Calculated properties

| compound | space group | functional | result |
|---|---|---|---|
| Cs2LiTlCl6 | Fm-3m | r2SCAN+rVV10 | mean Bader charge (Cs) 0.88 e; mean Bader charge (Li) 0.92 e; mean Bader charge (Tl) 1.41 e; mean Bader charge (Cl) -0.68 e |
| TbRuGe | Pnma | r2SCAN | mean Bader charge (Tb) 1.48 e; mean Bader charge (Ru) -0.97 e; mean Bader charge (Ge) -0.52 e |
| ZnGe14Si17 | Pm | r2SCAN | mean Bader charge (Zn) 0.15 e; mean Bader charge (Ge) -0.20 e; mean Bader charge (Si) 0.16 e |
| HfTi2AlN | Cmcm | r2SCAN | mean Bader charge (Hf) 0.98 e; mean Bader charge (Ti) 1.18 e; mean Bader charge (Al) -1.38 e; mean Bader charge (N) -1.95 e |